r2SCAN+rVV10 gives the Fm-3m Au(111)/R-3c GaBO3(10-11) interface a shortest nearest-neighbour distance across the interface of 2.27 Å and an interface dipole of -0.221 eV.
BEEF-vdW predicts that Ag2NiSnS4 [Fmm2] has an atomic volume of 23.2 Å^3/atom.
DFT-r2SCAN gives ScSb [Pm-3m, #221] a color coordinate L* of 75, a CIELAB a* of 1, a CIE 1976 b* coordinate of -3 and a chroma (C*ab) of 3.
r2SCAN with HSE06's opening predicts that amorphous SiO2/largely crystalline HfO2 with a layer of Ti-Hg oxide containing 75% Ti and 25% Hg (remark: a learned potential made the glass) has a theoretical slab band-gap energy of 3.644 eV.
DFT-r2SCAN gives YAu6In [C2/m, #12] a hyperbolic spectral bandwidth Δ(ħω) of 0.00 eV and an average interband ε₂ between 800 and 2500 nm of 51.
DFT-r2SCAN predicts that MgFeRh [P4/nmm, #129] has a ρλ figure of merit along the worst transport axis of 19.9 ×10⁻¹⁶ Ω m² and a transport spin polarization Pt of 70 %.
DFT-r2SCAN predicts that Ti2P [Pnma] has a compression modulus of 162 GPa.
DFT-r2SCAN predicts that LiAlO2 [P41212, #92] has an E_form of -2.97 eV atom⁻¹. In the lab, it shows a formation enthalpy of -3.0799 eV/atom (γ, 298.15 K, solution calorimetry).
DFT-r2SCAN predicts that BaMnPtO6 [P312, #149] (absolute temperature 600 K) has a median heat-carrier MFP of 8.5 nm, a v_median of heat-carrying phonons of 2.4 km/s and a median relaxation time τ of the heat carriers of 4.2 ps.
r2SCAN+U predicts that Li2MnP4O12 [Pnma, #62] has a Mn 3d orbital occupancy per atom of 5.1, a VBM-referenced center of mass of the occupied Mn 3d partial DOS of -1.73 eV, a P 3p orbital occupancy per atom of 1.1, a VBM-referenced center of mass of the occupied P 3p partial DOS of -6.73 eV, an O 2p orbital occupancy per atom of 4.9 and a VBM-referenced center of mass of the occupied O 2p partial DOS of -4.22 eV.
DFT-r2SCAN gives zircon-type SmAsO4 an E_form of -2.60 eV atom⁻¹.
PBEsol+DMFT at 600 K with a fixed double counting predicts that TaNb4Mn4P4 [I4/m, #87] (double counting: fixed, bands: pbesol, kelvin: 600) has a magnetic-ion contribution to the states at the poorer edge of the DMFT gap (0 if there is no gap or a wide band sets it) of 0.00 %.